With r2SCAN meta-GGA, we obtain for tetragonal Mo2Co4AlTa (P-4m2) (remark: doubtful: the average over energy may be far from the value at the Fermi level itself, and can even change the other way) a D(E) averaged from about 0.2 eV below to about 0.2 eV above EF of 0.365 states/eV per atom.
Calculations on orthorhombic W2ZrC3 (Immm) (keeping the ZrTa2C3 lattice) with GGA-PBEsol yield a D(E) averaged from about 0.2 eV below to about 0.2 eV above EF of 0.471 states/eV per atom.
Calculations on tetragonal BiSnInMg (P4mm) with r2SCAN meta-GGA yield a D(E) averaged from about 0.2 eV below to about 0.2 eV above EF of 0.380 states/eV per atom and a mean magnitude of the group velocity on the Fermi surface of 9.676 10⁵ m/s.
With r2SCAN meta-GGA, we obtain for cubic NbBaO3 (at a pressure of 5 GPa) a D(E) averaged from about 0.2 eV below to about 0.2 eV above EF of 0.240 states/eV per atom, a GH of 104.1 GPa, a Young's modulus (Voigt–Reuss–Hill average) of 267.5 GPa, a single-crystal elastic constant C11 of 382.6 GPa, a single-crystal elastic constant C12 of 119.7 GPa and a single-crystal elastic constant C44 of 88.97 GPa.
Calculations on tetragonal TiGa2InP4 (P-42m) (keeping the InGa2AlP4 lattice) with GGA-PBEsol yield a D(E) averaged from about 0.2 eV below to about 0.2 eV above EF of 0.434 states/eV per atom, a spin polarisation of the electronic states near the Fermi level of 55.38 % and a largest local magnetic moment (spin contribution) of 0.519 μ_B.
With r²SCAN+D3(BJ), we obtain for rhombohedral ZrTe2 (R-3m) (+1% biaxial strain parallel to (0001), zero out-of-plane strain) a D(E) averaged from about 0.2 eV below to about 0.2 eV above EF of 0.183 states/eV per atom, a mean magnitude of the group velocity on the Fermi surface of 3.912 10⁵ m/s, an E(ε) − E(0) of 1.787 meV atom⁻¹ and an avg. in-plane stress (+ = tension) of 0.899 GPa.
With HSE12s, we obtain for Ca2GaAl (Cmcm) a D(E) averaged from about 0.2 eV below to about 0.2 eV above EF of 0.461 states/eV per atom.
Calculations on monoclinic InHf2Te4 (P2/m) with WC yield a D(E) averaged from about 0.2 eV below to about 0.2 eV above EF of 0.410 states/eV per atom.